r2SCAN gives the (0001) surface of Dy2O3 (P-3m1) (ending in O over Dy) an outer atoms move out from slab middle (O) of 0.03 Å.
HSE06 gives interstitial W in wurtzite GaN (P63mc) (remark: further charges may be stable) a zero phonon line (electron capture at charge +3) of 1.70 eV and an emission width at 300 K (electron capture at charge +3) of 0.60 eV.
DD-r2SCANH predicts that SiSSe (No. 12) has a computed band gap of 4.35 eV.
r2SCAN predicts that FrY2F7 (Cmmm) has a r2SCAN gap without the coupling of 7.27 eV.
HSE06 gives Sr$_3$Ca$_5$Mn$_8$O$_{23}$ (No. 6) a computed band gap of 0.00 eV.
r2SCAN gives Na2Be2SbAs (P-6m2) (1 + 1 superlattice) a computed band gap of 1.02 eV.
r2SCAN gives Ca$_7$Sn$_3$N$_2$ (No. 65) an electrons per atom (filled shells, Sn 5s) of 1.7, a band centre from the Fermi level (filled shells, Sn 5s) of -7.24 eV, an electrons per atom (filled shells, Sn 5p) of 3.9, a band centre from the Fermi level (filled shells, Sn 5p) of -1.89 eV, an electrons per atom (filled shells, N 2p) of 4.9 and a band centre from the Fermi level (filled shells, N 2p) of -2.18 eV.
HSE06 gives Rb$_3$NpF$_6$ (No. 5) a computed least direct gap of 2.41 eV.
r2SCAN+rVV10 predicts that AgIn3As2S2 (P-4m2) has a rms displacement at 298 K (Ag, c) of 0.197 Å, a rms displacement at 298 K (Ag, perpendicular to c) of 0.192 Å, a rms displacement at 298 K (In, c) of 0.120 Å, a rms displacement at 298 K (In, perpendicular to c) of 0.114 Å, a rms displacement at 298 K (As, c) of 0.109 Å and a rms displacement at 298 K (As, perpendicular to c) of 0.106 Å.
PBE0@PBE gives In3GaSe4 (P3m1) (-1.6% uniaxial strain along [11-20]) a computed smallest direct gap of 1.806 eV.
LDA predicts that UNiP2 (P4/nmm) (+1.5% biaxial strain in the (001) plane, other dimensions held) has a net moment of 0.26 μB/atom.
HSE06 gives MnTaO$_4$ (No. 109) a computed band gap of 2.66 eV.
r2SCAN predicts that Ti$_5$PdPt$_4$ (No. 123) has a largest spin moment within a sphere of 0.63 μB.
r2SCAN+rVV10 gives Mn4Pt2CuAg (C222) (remark: not the ground state) an energy of formation of -0.30 eV/atom.
r2SCAN gives Ta$_4$NbRu (No. 123) a quadrupole coupling size (Ru) of 85.8 MHz and a highest NQR line (Ru) of 25.7 MHz.
r2SCAN+rVV10 predicts that Ca$_3$SnO(110) (Pm$\bar{3}$m) deposited on InP(110) (F$\bar{4}$3m) has a work of separation of 1.01 J/m², a shortest distance across of 2.72 Å and an interface dipole of -2.06 eV.
r2SCAN shifted to the HSE06 gap gives KPdHfF7 (Pnna) a refractive index at long wavelengths of 1.56, an electronic permittivity of 2.44, a refractive index at 589 nm of 1.58, a birefringence at long wavelengths of 0.059, a birefringence at 589 nm of 0.069 and a Abbe number of 44.
r2SCAN+U predicts that the (001) surface of MnGe2F6 (C2/c) (ending in F over GeF2, from the bulk band edges) has a surface ionization energy of 6.54 eV.
r2SCAN gives Ba2In2O5 (I-42m) (remark: signs depend on the cell's orientation) a piezoelectric stress coefficient (e14) of 0.97 C/m² and a piezoelectric stress coefficient (e36) of 0.84 C/m².
r2SCAN+U predicts that Mn(SO$_4$)$_2$ (No. 146) has a bulk modulus of 50 GPa.
RPA@PBEsol predicts that NbCrC$_2$ (No. 123) (remark: doubtful: it includes the strain energy of another functional's geometry) has an energy of mixing from NbC and CrC in the Fm-3m structure of 82.94 meV/atom.
r2SCAN predicts that SrNiAs (No. 109) has a states at the Fermi level per eV per atom of its element (Sr 4d) of 0.23, a states at the Fermi level per eV per atom of its element (Ni 3d) of 0.88, a states at the Fermi level per eV per atom of its element (As 4s) of 0.015 and a states at the Fermi level per eV per atom of its element (As 4p) of 0.53.
r2SCAN+rVV10 gives Fd-3m LiGa(111) on P-6m2 GaSe(0001) a shortest distance across of 2.70 Å and an interface dipole of -0.61 eV.
r2SCAN predicts that BaZn$_4$ (No. 139) has a unscreened plasma energy of free electrons of 4.99 eV, a least unscreened plasma energy over polarisations of 4.42 eV, a lowest plasmon of 10.00 eV, a plasmonic quality −ε1/ε2 at 633 nm of 0.47, a sunlight absorbed by an opaque piece of 33 % and a daylight through a 10 nm film of 25 %.
r2SCAN+rVV10 predicts that C$_3$H$_5$ClN$_4$O$_4$ (No. 14) has an electron mass (at 7° from [10−1]) of 8.2 m_e, an electron mass (along b) of 14 m_e and an electron mass (at 9° from [101]) of 18 m_e.
rev-vdW-DF2 gives a (111) slab of Pt$_3$In$_8$Ga (No. 221) (11.1 Å thick film) (remark: doubtful) a density of states within about 0.2 eV of the Fermi level of 0.419 states/eV per atom.
r2SCAN gives La$_3$InGe$_2$ (No. 71) a quadrupole coupling size (Ge) of 26.7 MHz and a highest NQR line (Ge) of 4.09 MHz.
r2SCAN+rVV10 predicts that MgPd(110) (Pm$\bar{3}$m) deposited on KPrO$_2$(10$\bar{1}$4) (R$\bar{3}$m) (remark: this method failed a lab check: work of separation) has a work of separation of 0.71 J/m².
GFN1-xTB (tight binding) predicts that In5P3As2 (C2) has a shear modulus (Hill average) of 19.48 GPa, a Young's modulus (Hill average) of 52.84 GPa, a Poisson's ratio (Hill average) of 0.356, a Vickers hardness (empirical estimate) of 2.942 GPa, a longitudinal speed of sound in a polycrystal of 4.177 km/s and a transverse speed of sound in a polycrystal of 1.973 km/s.
r2SCAN+rVV10 predicts that BiAuSe (P3m1) has a plasma frequency of 4.20 eV, a rms Fermi velocity of 7.64 ×10⁵ m/s, a resistivity times mean free path of 23.2 ×10⁻¹⁶ Ω m², a lowest plasma frequency of 4.10 eV, a highest plasma frequency of 4.38 eV and a resistivity times mean free path along best axis of 20.4 ×10⁻¹⁶ Ω m².
r2SCAN with HSE06 band edges gives crystalline V on amorphous Al2O3 with 2 O/nm² between them (remark: a learned potential made the glass; doubtful) a hole barrier of 4.573 eV.
r2SCAN predicts that Ba$_3$TiSn$_2$O$_9$ (No. 164) has an electrons per atom (filled shells, Sn 5p) of 0.9, a band centre from the valence band top (filled shells, Sn 5p) of -3.88 eV, an electrons per atom (filled shells, O 2p) of 5.2 and a band centre from the valence band top (filled shells, O 2p) of -1.79 eV.